Simulation summary

According to r²SCAN+rVV10, AgAuCF6 (space group P-1, No. 2) has a unit cell volume of 492.8 Å³ and a number of atoms in the cell of 36.
At the r2SCAN level, La4Pd2Zn2BC (space group I4/mmm, No. 139) shows a cell volume of 466.9 Å³, a number of atoms in the cell of 20 and a volume per atom of 23.35 Å³.
At the r²SCAN+rVV10 level, PtIn2Te5 (space group P-3, No. 147) shows a unit cell volume of 2142 Å³ and a number of atoms in the cell of 64.
According to LDA, In7N3Sb4 (space group R3) has a volume of the unit cell (hexagonal axes, Z = 3) of 1000 Å³ and a volume per atom of 23.81 Å³.
At the r²SCAN+rVV10 level, zinc rhodate spinel shows a volume of the conventional unit cell (56 atoms) of 613.2 Å³ and a volume per atom of 10.95 Å³.
At the LDA level, Ni4CdSb (space group C2/m, No. 12) (remark: doubtful) shows a unit cell volume of 155.0 Å³ and a number of atoms in the cell of 12.
According to PET-OMat-S (machine-learned potential), Sc4Au4Sn3Ge (space group P-43m, No. 215) has a unit cell volume of 269.4 Å³ and a number of formula units Z of 1.
According to r2SCAN, KTaN2 (space group Cmce, No. 64) has a conventional cell volume (Z = 8) of 644.2 Å³.
At the r2SCAN level, elemental manganese (space group Fm-3m, No. 225) shows a unit cell volume of 42.06 Å³ and a number of atoms in the cell of 4.
According to PBEsol, Hf2Zr4CP5 (space group P3m1) has a unit cell volume (12 atoms) of 202.1 Å³.
At the optB88-vdW level, HfMoSe4 (space group P-3m1, No. 164) shows a cell volume V (12 atoms) of 284.2 Å³.
According to HSE06, LaOH (space group F-43m, No. 216) has a volume of the unit cell of 181.0 Å³ and a number of formula units Z of 4.
At the r2SCAN level, Mg3Ga6As8 (space group Pmm2, No. 25) shows a cell volume (Z = 1) of 391.5 Å³.
At the r2SCAN level, CuGeON (space group Pmc21, No. 26) shows a cell volume of 105.4 Å³ and a number of atoms in the cell of 8.
According to PET-OMAD-S (machine-learned potential), Pt3PdSi4 (space group Pm, No. 6) has a unit-cell volume (8 atoms) of 118.3 Å³.
According to mBEEF, AgInS2O8 (space group C2/m, No. 12) has a unit cell volume (Z = 2) of 346.9 Å³.
At the HSEsol level, Sc6SiGe2Se3 (space group C2/m, No. 12) shows a conventional cell volume (24 atoms) of 483.4 Å³ and a volume per atom of 20.14 Å³.
According to PBEsol, CdLaSn (space group P63/mmc, No. 194) has a volume of the conventional unit cell (6 atoms) of 160.1 Å³.
At the PBEsol level, Cu2ZnGa (space group Fm-3m, No. 225) shows a volume of the conventional unit cell (Z = 4) of 201.9 Å³.
At the r2SCAN level, Ir4Zn2Al3 (space group I4/mmm, No. 139) shows a unit-cell volume of 241.4 Å³ and a number of formula units Z of 2.
At the r²SCAN+U level, SrCrF5 (space group P21/c) shows a unit-cell volume (28 atoms) of 430.6 Å³.
At the MS2 level, LaAg2 (space group P6/mmm, No. 191) shows a cell volume of 71.82 Å³ and a number of atoms in the cell of 3.
At the PBEsol level, Al2ZrO5 (space group Cmcm, No. 63) shows a volume of the conventional unit cell of 356.0 Å³, a number of atoms in the cell of 32 and a volume per atom of 11.13 Å³.
At the r2SCAN level, YMgTl (space group P63/mmc, No. 194) shows a unit cell volume (Z = 2) of 151.3 Å³.